DFT results

r2SCAN+rVV10 predicts that P4_2/mnm MgF2(100) with a Fm-3m ZrN(100) overlayer has a minimum atom–atom distance between film and substrate of 2.28 angstrom and an interface dipole of -1.34 eV.